Calculated properties

crystal & space group & case & method & remark & E$_{f}$ [eV] \\
\hline
Ni$_{7}$Sn$_{8}$ & P2/m, no. 10 & neutral Ni vacancy (site 1 of 5), 30-atom cell, Ni-rich growth conditions & BEEF-vdW & doubtful: it includes the strain energy of another functional's geometry & 0.20 \\
Cd$_{7}$HgSe$_{7}$Te & Cm, no. 8 & neutral H at an interstitial site, 32-atom supercell, referenced to the pure elements & mBEEF & doubtful: it includes the strain energy of another functional's geometry & 1.50 \\
NbCuAl$_{2}$ & P4/mmm, no. 123 & neutral Al vacancy, 32-atom supercell, referenced to the pure elements & r²SCAN+SOC & doubtful: it includes the strain energy of another functional's geometry & 2.75 \\
IrAg2CuAl4 & P3m1 & neutral O interstitial, 32-atom cell, from the pure elements & HSE06 & doubtful: it includes the strain energy of another functional's geometry & -1.85 \\
Ca2Ir2Al3 & C2/m & neutral Ca vacancy, 28-atom cell, from the pure elements & SevenNet-0 (machine-learned potential) & - & 2.27 \\
BiTaO4 & Pnna & neutral O vacancy, site 8e at 0.08 0.1 0.91, O-rich & r2SCAN & - & 4.39 \\
Nb$_{3}$Sb & Pm-3n, no. 223 & neutral Sb vacancy, antimony chemical potential at its upper limit & r2SCAN & ends as Nb on Sb's site beside a vacancy of Nb & 4.40 \\
SrCe$_{2}$O$_{4}$ & I-42d, no. 122 & neutral Sr vacancy, strontium chemical potential at its upper limit & r2SCAN & - & 1.53 \\
Zr4Nb2C3N3 & C2/m & neutral Nb vacancy, 36-atom cell, from the pure elements & PBEsol & - & 4.45 \\
Mg$_{3}$AlB$_{8}$ & P6/mmm, no. 191 & neutral Al vacancy, 48-atom supercell, referenced to the pure elements & mBEEF & - & 2.05 \\
Ag2Zn3Al2 & C2/m & neutral Zn vacancy (next to 4 Ag, 3 Al and 5 Zn), 28-atom cell, from the pure elements & r²SCAN+D4+SOC & doubtful: it includes the strain energy of another functional's geometry & 0.49 \\
Sr4NiO6 & R-3c & neutral Sr vacancy (6-fold site), 44-atom cell, from the pure elements & PBEsol & - & 7.04 \\